Within r²SCAN, the (2 1 0) surface plane of CrGa16Se16Sr7Te16 [No. 3] is found to have a specific surface energy of 0.3 J m-2.

CCeNa2O7P [No. 11] was studied in r²SCAN+U, where its b-axis electron effective mass equals 23 m0.

The (10-10) surface plane of GeNi2Sr [No. 166] (9.4 Å film) was studied in GGA-PBEsol (remark: doubtful), where its electronic DOS in a window of about ±0.2 eV centered on the Fermi energy equals 0.819 states/eV per atom.

Mo2O8RbTl [No. 164] was studied in r²SCAN, where its Vzz at the Mo nucleus equals 1.25 ×10²¹ V/m², its electric field gradient asymmetry η at the molybdenum nucleus equals 0.00, its absolute value of the nuclear quadrupole coupling constant of molybdenum equals 0.664 MHz and its highest nuclear quadrupole resonance frequency of molybdenum equals 0.199 MHz.

Within r²SCAN, Pt2Sc2Zr [No. 127] is found to have a volume-normalised absorption cross-section of a small spherical particle in water over 400–700 nm of 19 μm²/μm³ and a volume-normalised absorption cross-section of a small spherical particle in water over 700–1350 nm of 4.2 μm²/μm³.

Within r²SCAN, Y2CuO4 [Cmce] is found to have a VB1–VB2 splitting in the spin channel of the VBM of 0.57 eV.

Ba4Mn3O12Y [No. 166] (at 600 K) was studied in r²SCAN+U, where its lattice thermal conductivity κL equals 1.2 W/mK, its isotopically pure lattice thermal conductivity equals 1.2 W/mK, its lattice contribution to the thermal conductivity with 100 nm grains equals 1.2 W/mK, its phononic thermal diffusivity equals 0.43 mm²/s, its isochoric heat capacity Cv equals 2.81 MJ/(m³ K) and its heat-capacity-weighted anharmonic phonon linewidth as a percentage of frequency equals 5.2.

Within r²SCAN, DyO6RhSr3 [No. 167] (at 600 K) is found to have a phonon thermal conductivity along the a axis of 2.2 W/mK, a κ_lat (b axis) of 2.2 W/mK and a κL along c of 3.8 W/mK.